Computed values

| Crystal | Symmetry | System | Functional | Result |
|---|---|---|---|---|
| Hg2SnGeAs4 | #82 | - | r²SCAN | density 6.863 g/cm³; mean distance to the nearest neighbour 2.529 Å; lattice constant a 6.062 Å; lattice constant c 11.75 Å; mean distance from As to its 4 nearest neighbours 2.601 Å |
| β-Ga2O3 | #12 | nearest-neighbor N_{O}–Ca_{Ga} pair | PBE0 | binding energy (positive if they attract) (Ca_Ga(-1) + N_O(+4) → Ca_Ga–N_O(+3)) 1.55 eV; binding energy (positive if they attract) (Ca_Ga(-1) + N_O(0) → Ca_Ga–N_O(-1)) -0.52 eV; binding energy (positive if they attract) (Ca_Ga(-1) + N_O(-1) → Ca_Ga–N_O(-2)) -0.98 eV |
| C16H20CuN4O6 | #2 | - | r2SCAN+rVV10 | elastic constant (C45) -9.5 GPa; elastic constant (C46) -3.3 GPa; elastic constant (C56) 3.8 GPa |
| Zr8Fe2Pd | #12 | - | r²SCAN | states at the Fermi level 0.81 per eV per atom |
| BiSn4Te3 | #139 | - | r2SCAN+rVV10 | energy of formation -0.17 eV per atom |
| CsBeCl3 | C2/m | - | r2SCAN+rVV10 | bulk modulus 16 GPa |
| ZnCoGeO4 | P4122 | - | r2SCAN+U | elastic constant (C11) 320 GPa; elastic constant (C12) 106 GPa; elastic constant (C13) 150 GPa; elastic constant (C33) 237 GPa; elastic constant (C44) 101 GPa; elastic constant (C66) 54.3 GPa |
| BaCaLa2Co | #123 | - | r²SCAN | plasma frequency 2.00 eV; rms Fermi velocity 2.45 ×10⁵ m/s; resistivity times mean free path 32.5 ×10⁻¹⁶ Ω m²; lowest plasma frequency 1.87 eV; highest plasma frequency 2.23 eV; resistivity times mean free path along best axis 27.1 ×10⁻¹⁶ Ω m² |